Computed values

| Formula | Symmetry | Functional | Result |
|---|---|---|---|
| MgHfZnGa | Pmmm | r2SCAN meta-GGA | interband ε2 (0.5 eV) 26; interband ε2 (0.75 eV) 25; interband ε2 (1 eV) 21; interband ε2 (1.25 eV) 20; interband ε2 (1.5 eV) 18; interband ε2 (2 eV) 17 |
| Pt2InAl | Pmmm | r2SCAN meta-GGA | interband ε2 (0.5 eV) 37; interband ε2 (0.75 eV) 30; interband ε2 (1 eV) 31; interband ε2 (1.25 eV) 22; interband ε2 (1.5 eV) 20; interband ε2 (2 eV) 16 |
| ScNiPb | P-62m | r2SCAN meta-GGA | interband ε2 (0.5 eV) 4.1; interband ε2 (0.75 eV) 23; interband ε2 (1 eV) 38; interband ε2 (1.25 eV) 26; interband ε2 (1.5 eV) 29; interband ε2 (2 eV) 20 |
| CsYbS<sub>2</sub> | R-3m | r2SCAN+rVV10 | interband ε2 (3 eV) 1.6; interband ε2 (5 eV) 3.3 |
| ordered Hf<sub>0.75</sub>Zr<sub>0.25</sub>Si | Pm | r2SCAN meta-GGA | interband ε2 (3 eV) 14; interband ε2 (5 eV) 13 |
| Ti<sub>2</sub>Co<sub>3</sub>Si | P6<sub>3</sub>/mmc | r2SCAN meta-GGA | interband ε2 (0.5 eV) 75; interband ε2 (0.75 eV) 59; interband ε2 (1 eV) 58; interband ε2 (1.25 eV) 44; interband ε2 (1.5 eV) 33; interband ε2 (2 eV) 25 |
| CaIn<sub>4</sub> | C2/m | r2SCAN meta-GGA | interband ε2 (0.5 eV) 47; interband ε2 (0.75 eV) 41; interband ε2 (1 eV) 42; interband ε2 (1.25 eV) 44; interband ε2 (1.5 eV) 38; interband ε2 (2 eV) 35 |
| Ba2Pd2Al | Fdd2 | r2SCAN meta-GGA | interband ε2 (3 eV) 8.3; interband ε2 (5 eV) 5.4 |
| Y<sub>2</sub>ScAl<sub>3</sub> | P4/mmm | r2SCAN meta-GGA | interband ε2 (3 eV) 15; interband ε2 (5 eV) 5.0 |
| HfRhGe | P-62m | r2SCAN meta-GGA | interband ε2 (3 eV) 18; interband ε2 (5 eV) 10 |
| Zr<sub>2</sub>SbSe<sub>2</sub> | R-3m | r2SCAN+rVV10 | interband ε2 (0.5 eV) 27; interband ε2 (0.75 eV) 24; interband ε2 (1 eV) 13; interband ε2 (1.25 eV) 10; interband ε2 (1.5 eV) 9.0; interband ε2 (2 eV) 9.7 |
| WMo<sub>5</sub>Rh<sub>6</sub> | Cmmm | r2SCAN meta-GGA | interband ε2 (3 eV) 29; interband ε2 (5 eV) 11 |
| Pt<sub>3</sub>Ga<sub>7</sub> | Im-3m | r2SCAN meta-GGA | interband ε2 (3 eV) 15; interband ε2 (5 eV) 8.1 |
| VMnFe | P3m1 | r2SCAN meta-GGA | interband ε2 (3 eV) 22; interband ε2 (5 eV) 9.1 |
| CoMn<sub>5</sub>S<sub>8</sub> | F-43m | r2SCAN meta-GGA | interband ε2 (3 eV) 9.7; interband ε2 (5 eV) 6.3 |
| Y2Cu3Si | Pmm2 | r2SCAN meta-GGA | interband ε2 (0.5 eV) 49; interband ε2 (0.75 eV) 34; interband ε2 (1 eV) 34; interband ε2 (1.25 eV) 23; interband ε2 (1.5 eV) 19; interband ε2 (2 eV) 12 |
| MnSnO<sub>4</sub> | I-4m2 | r2SCAN+U | interband ε2 (0.5 eV) 5.0; interband ε2 (0.75 eV) 4.4; interband ε2 (1 eV) 5.9; interband ε2 (1.25 eV) 4.0; interband ε2 (1.5 eV) 1.0; interband ε2 (2 eV) 2.5 |
| Lu<sub>4</sub>CoB<sub>13</sub> | P4/mnc | r2SCAN meta-GGA | interband ε2 (3 eV) 9.8; interband ε2 (5 eV) 8.8 |
| MgRhIn<sub>4</sub> | I4/mcm | r2SCAN meta-GGA | interband ε2 (0.5 eV) 82; interband ε2 (0.75 eV) 59; interband ε2 (1 eV) 36; interband ε2 (1.25 eV) 24; interband ε2 (1.5 eV) 23; interband ε2 (2 eV) 21 |
| LaAg<sub>6</sub>In<sub>6</sub> | Immm | r2SCAN meta-GGA | interband ε2 (0.5 eV) 61; interband ε2 (0.75 eV) 46; interband ε2 (1 eV) 45; interband ε2 (1.25 eV) 44; interband ε2 (1.5 eV) 41; interband ε2 (2 eV) 22 |
| CuAg2ZnGa | Imm2 | r2SCAN meta-GGA | interband ε2 (3 eV) 11; interband ε2 (5 eV) 3.9 |
| Zr<sub>2</sub>AuAl<sub>2</sub> | C2/m | r2SCAN meta-GGA | interband ε2 (3 eV) 12; interband ε2 (5 eV) 10 |
| Ti<sub>4</sub>WCo<sub>5</sub> | P4/mmm | r2SCAN meta-GGA | interband ε2 (0.5 eV) 58; interband ε2 (0.75 eV) 26; interband ε2 (1 eV) 18; interband ε2 (1.25 eV) 18; interband ε2 (1.5 eV) 15; interband ε2 (2 eV) 20 |
| LaMgPd<sub>4</sub> | F-43m | r2SCAN meta-GGA | interband ε2 (3 eV) 11; interband ε2 (5 eV) 9.2 |
| La2Pt6Sn | C2/m | r2SCAN meta-GGA | interband ε2 (0.5 eV) 46; interband ε2 (0.75 eV) 33; interband ε2 (1 eV) 33; interband ε2 (1.25 eV) 33; interband ε2 (1.5 eV) 30; interband ε2 (2 eV) 21 |
| YMg<sub>2</sub>Sn<sub>2</sub> | Cmcm | r2SCAN meta-GGA | interband ε2 (3 eV) 16; interband ε2 (5 eV) 4.7 |
| TiMnPd2 | I4/mmm | r2SCAN meta-GGA | interband ε2 (0.5 eV) 75; interband ε2 (0.75 eV) 54; interband ε2 (1 eV) 41; interband ε2 (1.25 eV) 40; interband ε2 (1.5 eV) 26; interband ε2 (2 eV) 21 |
| MnCo<sub>5</sub>Ga<sub>4</sub> | P4/mmm | r2SCAN meta-GGA | interband ε2 (0.5 eV) 35; interband ε2 (0.75 eV) 27; interband ε2 (1 eV) 23; interband ε2 (1.25 eV) 23; interband ε2 (1.5 eV) 20; interband ε2 (2 eV) 16 |
| Ta<sub>4</sub>Rh<sub>5</sub>Zn | P4/mmm | r2SCAN meta-GGA | interband ε2 (3 eV) 17; interband ε2 (5 eV) 11 |
| PdPtAgAu | R3m | r2SCAN meta-GGA | interband ε2 (3 eV) 9.0; interband ε2 (5 eV) 4.7 |
| ordered Sr<sub>0.75</sub>Ca<sub>0.25</sub>Zn<sub>2</sub> | R3m | r2SCAN meta-GGA | interband ε2 (0.5 eV) 67; interband ε2 (0.75 eV) 46; interband ε2 (1 eV) 40; interband ε2 (1.25 eV) 42; interband ε2 (1.5 eV) 20; interband ε2 (2 eV) 6.6 |
| CaGeSi | C2/m | r2SCAN meta-GGA | interband ε2 (3 eV) 20; interband ε2 (5 eV) 11 |